compound & symmetry & theory & result \\
\hline
GaPtSm & No. 62 & r²SCAN & bulk modulus K 116 GPa \\
Cu$_2$RhTa & No. 139 & GGA-PBEsol & ρ × λ (directional average) 10.20 10⁻¹⁶ Ω m²; resistivity–mean free path product in the basal plane 7.594 10⁻¹⁶ Ω m²; c-axis resistivity–mean free path product 32.41 10⁻¹⁶ Ω m²; Poisson's ratio from the Hill-averaged bulk and shear moduli 0.357; longitudinal wave speed c$_L$ in a polycrystal 4.992 km/s; S-wave velocity of the polycrystalline material 2.353 km/s \\